r2SCAN predicts that Ti4Zn2In3 in C2/m, monoclinic has a number of 5p electrons per indium atom in filled states of 2.7 and an EF-referenced center of mass of the occupied In 5p partial DOS of -3.15 eV.

HSE06 + SOC gives n-type conduction in Zr2SeS3 in C2/m, monoclinic a Seebeck coefficient at 600 K and a carrier concentration of 1e+18 cm⁻³ of -627 μV/K, a Seebeck coefficient at 600 K and a carrier concentration of 1e+19 cm⁻³ of -429 μV/K, a Seebeck coefficient at 600 K and a carrier concentration of 1e+20 cm⁻³ of -238 μV/K and a Seebeck coefficient at 600 K and a carrier concentration of 1e+21 cm⁻³ of -81 μV/K.